Computed values

Crystal & Symmetry & Method & Magnetic moment [μB per formula unit] \\
\hline
tetragonal thorium rhodium iridium phosphide (Th$_{3}$RhIr$_{2}$P$_{3}$) & I4$_{1}$md, tetragonal & r²SCAN & 0.00 \\